r²SCAN gives Sc₁₀Si₃As₃ [P-62m, hexagonal] an interband ε2 (0.5 eV) of 41, an interband ε2 (0.75 eV) of 29, an interband ε2 (1 eV) of 20, an interband ε2 (1.25 eV) of 13, an interband ε2 (1.5 eV) of 19 and an interband ε2 (2 eV) of 15.
r²SCAN predicts that Sr2RhCu [Amm2] has a nearest neighbours (Rh–Cu) of 2.45 Å, a nearest neighbours (Sr–Rh) of 3.07 Å and a nearest neighbours (Sr–Cu) of 3.08 Å.
r²SCAN gives Al₁₀Ni₈Ba [P4/mmm, tetragonal] a net magnetic moment of 0.00 μB/atom.
r2SCAN+U gives NiCr₃P₄O₁₆ [Pm, monoclinic] a nearest neighbours (P–O) of 1.49 Å, a nearest neighbours (Cr–O) of 1.90 Å and a nearest neighbours (Ni–O) of 1.93 Å.
AMSET without the carriers' screening of phonons (r2SCAN's bands fitted to HSE06's, with spin-orbit coupling) predicts that Y₂Se₂S [Immm, orthorhombic] has a mobility of holes at 600 K by AMSET of 13 cm²/(V s), a peak power factor with holes at 600 K by AMSET of 2.8 μW/(cm K²), a Seebeck coefficient with 10¹⁹ holes per cm³ at 600 K by AMSET of 295 μV/K, a peak figure of merit with holes at 600 K for an assumed lattice of 0.14, a mobility of holes at 600 K by AMSET along the second-best axis of 11 cm²/(V s) and a rate at which polar phonons scatter holes in the pure crystal at 600 K of 244.7 per ps.
rev-vdW-DF2 predicts that the InCu₂Ba(11-20) surface [R-3m, rhombohedral] (9.0 Å thick) has a work function of 3.34 eV.
r2SCAN+U and HSE06 predicts that CoMgF₅ [C2/c, monoclinic] has an electronic permittivity of 2.32, a refractive index of 1.52, a birefringence of 0.071, a reflectance below the gap of 0.043, an electronic polarisability of 6.10 Å³ per formula unit and a highest polar longitudinal frequency of 736 cm-1.
r²SCAN gives FeB-type ZrSi an energy given off on taking up solid Al of 0.05 eV per Al atom and a mass that the first step takes up as Al of 33.9 %.
PBEsol gives BaPdAgGa [R3m] a lowest optical phonon at the zone centre (negative if imaginary) of 56.53 cm⁻¹.
r²SCAN predicts that Cu₂Be [I4/mmm, tetragonal] has a volume of 10.2 Å³/atom.
r²SCAN gives Ca5Al2N4 [Cmce] an electrons outside the atoms per formula unit of 0.41.
r²SCAN predicts that RuRh6Zn [P4/mmm] has a reflectance (450 nm) of 74 %, a reflectance (550 nm) of 78 %, a reflectance (633 nm) of 80 % and a reflectance (650 nm) of 80 %.
r²SCAN predicts that Rh₃FeV₂ [Cmmm, orthorhombic] has an interband ε2 (3 eV) of 26 and an interband ε2 (5 eV) of 8.2.
r²SCAN gives Rh₇Zr₄Ge₆ [Im-3m, cubic] a phonon energy below which half of the resistivity at 77 K lies of 16 meV.
r2SCAN shifted to the HSE06 gap gives ordered Ba₀.₂₅Sr₀.₇₅TiO₃ [I4mm, tetragonal] a refractive index at 589 nm (across c) of 2.32 and a refractive index at 589 nm (along c) of 2.28.
r²SCAN gives AlCu₂Si₂ [P4/nmm, tetragonal] a density of 4.90 g/cm³, an energy above competing phases of 268 meV/atom, a cohesive energy of 4.01 eV/atom and a states at Fermi level of 0.24 per eV per atom.
r²SCAN predicts that β-Ga₂O₃(100) covered by RhSn₂ has an interface energy of 1.39 J/m².
r²SCAN predicts that ZnPtSc₂ [P4/mmm, tetragonal] has a reflectance (450 nm) of 37 %, a reflectance (550 nm) of 47 %, a reflectance (633 nm) of 56 % and a reflectance (650 nm) of 57 %.
r²SCAN predicts that Cd₁₃Cs [Fm-3c, cubic] has a formation energy of -0.09 eV/atom.
PBEsol predicts that ZnAg₂O₂ [Ibam, orthorhombic] has a mean electron effective mass of 0.41 m_e.
r2SCAN shifted to the HSE06 gap predicts that Rh₂FeSe₄ [C2/m, monoclinic] has a calculated onset above band gap of 0.44 eV, an onset of direct absorption at 10 per μm of 1.12 eV, a direct absorption at 589 nm of 59 per μm and an efficiency of an ideal solar cell 0.5 μm thick by direct absorption of 14.1 %.
r²SCAN predicts that Y₅Te [P4/mmm, tetragonal] has an electrons per atom (filled shells, Y 4d) of 2.1, a band centre from the Fermi level (filled shells, Y 4d) of -1.20 eV, an electrons per atom (filled shells, Te 5s) of 1.6, a band centre from the Fermi level (filled shells, Te 5s) of -12.65 eV, an electrons per atom (filled shells, Te 5p) of 4.5 and a band centre from the Fermi level (filled shells, Te 5p) of -4.38 eV.
r²SCAN predicts that the (001) surface of marcasite-type RuSb2 [Pnnm] (ending in half a plane of RuSb2 over RuSb2) has a surface energy of 1.28 J/m2.
In the lab, YCI (C2/m) shows a band gap of 0 eV (a metal, no gap). r2SCAN+rVV10 predicts that YCI [C2/m, monoclinic] has a calculated band gap with spin-orbit coupling of 0.00 eV.